PET-OMat-S (machine-learned potential) gives BaBi2Pb (P4/mmm) a cell volume V of 138.4 Å³ and a number of atoms in the cell of 4.
MACE-MPA-0 (machine-learned potential) predicts that tetragonal MoReB<sub>2</sub> (I4<sub>1</sub>md) has a cell volume of 163.2 Å³, a number of formula units Z of 4 and a volume per atom of 10.20 Å³.
DFT (r2SCAN) gives monoclinic Mg<sub>4</sub>Pd<sub>6</sub>BiSb (C2/m) a cell volume of 408.9 Å³ and a number of atoms in the cell of 24.
r2SCAN+rVV10 gives zircon-type scandium phosphate a unit cell volume of 249.6 Å³ and a number of formula units Z of 4.
DFT (r2SCAN) predicts that orthorhombic ScAlTiO<sub>5</sub> (Pbam) has a cell volume V (Z = 4) of 327.7 Å³.
DFT (r2SCAN) predicts that ScIrIn2 (Cmcm) has a unit cell volume (Z = 4) of 327.5 Å³.
DFT (r2SCAN) gives hexagonal TiSe (titanium monoselenide) (P-6m2) a volume of the conventional unit cell (Z = 1) of 34.20 Å³.
DFT (PBE) predicts that HfZrSi2 (Pmc21) has a conventional cell volume of 139.7 Å³ and a number of atoms in the cell of 8.
LAK predicts that cubic Fe<sub>7</sub>Co (Im-3m) (remark: doubtful) has a unit cell volume (Z = 2) of 199.0 Å³ and a volume per atom of 12.44 Å³.
DFT (r2SCAN) gives CrMn4Cu2Al5Si6 (P4mm) a cell volume V of 215.1 Å³ and a number of formula units Z of 1.
DFT (r2SCAN) predicts that cubic calcium metasilicate perovskite (Pm-3m) has a conventional cell volume of 45.68 Å³ and a number of atoms in the cell of 5.
DFT (r2SCAN) predicts that tetragonal SrAgO<sub>2</sub> (P4/mmm) has a unit cell volume of 59.24 Å³, a number of formula units Z of 1 and a volume per atom of 14.81 Å³.
N12 gives Ba2SrAl2SnO9 (P-3m1) a conventional cell volume of 181.8 Å³ and a number of formula units Z of 1.
DFT (r2SCAN) gives hexagonal Hf<sub>6</sub>CoSn<sub>2</sub> (P-62m) a cell volume of 184.9 Å³ and a number of formula units Z of 1.
optB88-vdW predicts that orthorhombic Nb<sub>2</sub>Sn (Cmmm) has a cell volume of 234.4 Å³ and a number of atoms in the cell of 12.
DFT (PBE) predicts that TaNb2VO10 (Amm2) has a cell volume V of 468.0 Å³ and a number of formula units Z of 2.
DFT (r2SCAN) predicts that orthorhombic HfZr<sub>2</sub>N<sub>4</sub> (Pnma) has a volume of the conventional unit cell of 335.4 Å³, a number of atoms in the cell of 28 and a volume per atom of 11.98 Å³.
MACE-MPA-0+D3(BJ) (machine-learned potential) predicts that monoclinic Zn<sub>2</sub>GaAl<sub>2</sub>InO<sub>8</sub> (C2/m) has a volume of the unit cell of 299.6 Å³ and a number of atoms in the cell of 28.
DFT (PBE) gives monoclinic CoNiGeSi (P2<sub>1</sub>) a unit-cell volume (8 atoms) of 95.57 Å³ and a volume per atom of 11.95 Å³.
hybrid DFT (HSE06) predicts that cubic Mo<sub>3</sub>Fe (Pm-3n) has a cell volume V (Z = 2) of 118.2 Å³.
MACE-MPA-0 (machine-learned potential) gives δ-AuSn a unit cell volume of 95.38 Å³ and a number of formula units Z of 2.
rVV10 predicts that Bi2ScSbTe6 (Pm) has a unit cell volume of 344.0 Å³ and a number of atoms in the cell of 10.
r2SCAN+rVV10 gives zinc-blende BeS (F-43m) a unit cell volume of 115.1 Å³ and a number of atoms in the cell of 8.
DFT (PBEsol) gives tetragonal Ti<sub>3</sub>Rh<sub>2</sub>Pd (P4/mmm) a unit cell volume of 88.05 Å³, a number of atoms in the cell of 6 and a volume per atom of 14.67 Å³.
MACE-MPA-0 (machine-learned potential) gives orthorhombic CsKNO<sub>8</sub>Br (F222) a conventional cell volume of 918.9 Å³ and a number of formula units Z of 4.
r2SCAN+rVV10 gives monoclinic Cr<sub>4</sub>SeS<sub>5</sub> (C2) a cell volume V of 347.8 Å³, a number of atoms in the cell of 20 and a volume per atom of 17.39 Å³.
AM05 gives tetragonal MnGaAl (P4<sub>2</sub>/mmc) a unit-cell volume of 92.24 Å³, a number of atoms in the cell of 6 and a volume per atom of 15.37 Å³.
SevenNet-0 (machine-learned potential) gives Ta2Be (I4/mcm) a unit cell volume (Z = 4) of 180.8 Å³.
PET-OMAD-S (machine-learned potential) predicts that Sr6SnPbO2 (Fm-3m) has a cell volume (40 atoms) of 1063 Å³ and a volume per atom of 26.57 Å³.
PET-MAD-S 1.6 (machine-learned potential) predicts that orthorhombic Pb<sub>3</sub>Si<sub>5</sub> (C222) has a volume of the unit cell (Z = 2) of 354.2 Å³.
PET-OMAD-S (machine-learned potential) gives trigonal Zn<sub>6</sub>S<sub>3</sub>SeTe<sub>2</sub> (P3m1) a unit cell volume of 270.8 Å³, a number of atoms in the cell of 12 and a volume per atom of 22.57 Å³.
DFT (r2SCAN) predicts that La5RuSn3 (P63/mcm) has a volume of the unit cell of 571.3 Å³, a number of atoms in the cell of 18 and a volume per atom of 31.74 Å³.